Computed values

r2SCAN predicts that ZrCuAuIn in F-43m has a plasma frequency of 5.15 eV, an rms Fermi velocity ⟨v_F²⟩^(1/2) of 7.57 ×10⁵ m/s and a ρλ of 14.1 ×10⁻¹⁶ Ω m².
r2SCAN gives Y6AuZn5 in Cmmm an ε1 at 633 nm of 1.2 and an ε″(633 nm) of 16.
r2SCAN gives intermetallic UFeAl₂ in Cmcm, orthorhombic a magnetization M of 0.47 Bohr magnetons per atom.
r2SCAN gives cesium platinum oxide (Cs₃PtO₄) in I4/mmm, tetragonal a max. atomic-sphere spin moment ms of 0.85 μB.
r2SCAN gives zirconium beryllium arsenide (Zr₂BeAs) in P2₁/m, monoclinic a cell volume per atom of 17.0 Å3/atom.
r2SCAN gives intermetallic Th₂Cd₃Pb₃ in Pmmm, orthorhombic a N(EF) of 0.55 per eV per atom.
r2SCAN predicts that intermetallic Co₂Ni₂Cu in P3̄m1, trigonal has a bulk elastic modulus of 207 GPa.
r2SCAN+rVV10 gives the 2D heterostructure PbI₂/ZrSe₃ an Eb of 11.41 meV Å⁻², an interlayer separation of 3.654 angstrom and an interface dipole potential step of -0.019 eV.
r2SCAN gives Lu5Re2O12 in C2/m an effective mass of electrons of 1.10 m₀.
r2SCAN gives intermetallic Ca₃Ag₈Ga₃ in Immm, orthorhombic an interband imaginary permittivity ε″ at 0.5 eV of 111, an interband imaginary permittivity ε″ at 0.75 eV of 74, an interband imaginary permittivity ε″ at 1 eV of 47, an interband imaginary permittivity ε″ at 1.25 eV of 31, an interband imaginary permittivity ε″ at 1.5 eV of 20 and an interband imaginary permittivity ε″ at 2 eV of 11.
r2SCAN shifted to the HSE06 gap gives Cs2KIrF6 in Fm-3m a long-wavelength refractive index of 1.56, an optical dielectric constant of 2.43, a RI at 589 nm of 1.57, an Abbe number of 78, an E_onset (direct absorption, α = 1/μm) of 7.45 eV and a computed absorption edge offset above Eg of 2.75 eV.
r2SCAN predicts that copper rhodium tin selenide (CuRhSnSe₄) in Imma, orthorhombic (remark: without LO-TO splitting) has a top zone-centre optical mode of 252 1/cm.
HSE06 predicts that Ga4PSb3 in Cm (-2.4% biaxial strain in the (001) plane) has a strain-induced change in total energy of 11.78 meV atom⁻¹ and a direction-averaged in-plane stress σip (positive for tension) of -3.046 GPa.
r2SCAN gives a random mixed crystal of La(Rh₀.₂₅Co₀.₇₅)₂Ge₂ in I4/mmm, tetragonal a mean absolute spin magnetic moment within Co atomic spheres of 1.20 μB and a mean absolute spin magnetic moment within Rh atomic spheres of 0.08 μB.
MS2 predicts that Heusler Mn2VGa in Fm-3m has a formation enthalpy of -0.34 eV atom⁻¹.
r2SCAN+rVV10 predicts that P₂S₇ScTl₂ in C2, monoclinic has a mean Bader basin volume V_Bader of Tl of 31.9 Å³, a mean Bader basin volume V_Bader of Sc of 10.7 Å³, a mean Bader basin volume V_Bader of P of 10.0 Å³ and a mean Bader basin volume V_Bader of S of 27.7 Å³.
OFR2 gives TiNb2CN2 in P-3m1 a N(E) within ~0.2 eV of EF of 0.445 states/eV per atom.
r2SCAN gives MgZnGe2O6 in C2/c a wavenumber ν̃ of the most intense IR line of 745 1/cm, an absolute infrared intensity of the most intense band of 1017 km/mol, an IR intensity summed over all modes of 5783 km/mol and a highest longitudinal-optic (LO) polar mode frequency of 879 1/cm.
r2SCAN+rVV10 predicts that PtBi2Te in Pnma has a formation enthalpy of -0.17 eV atom⁻¹.
r2SCAN predicts that the 193Ir Mössbauer spectrum of Ca2Ir2ZnGe3 in Cm has an average isomer shift relative to Ir metal of 0.52 mm/s.
HISS gives the neutral tellurium vacancy (next to 3 Pb) in a sheet of lead zinc telluride (PbZnTe₂) (36-atom cell) a computed widest band gap in the vicinity of the Fermi level of 0.857 eV and a computed HOMO-LUMO energy gap ΔEHL of 0.857 eV.
PBEsol+DMFT at 600 K with a fixed double counting gives intermetallic Zr₃V₄Fe₂ in P1̄, triclinic a smaller of the magnetic-ion shares of the valence and conduction band edge states in DMFT, taken as 0 when no gap exists or a wide band sets it of 0.00 %.
r2SCAN predicts that calcium zinc aluminum selenide (CaZn₂Al₂Se₆) in P1, triclinic has a cell volume per atom of 26.3 Å3/atom.
r2SCAN and r2SCAN+rVV10 gives strontium calcium gold antimonide (SrCaAuSb) in F4̄3m, cubic (remark: signs depend on the cell's orientation) a purely electronic Pockels coefficient r41 of 0.75 pm/V.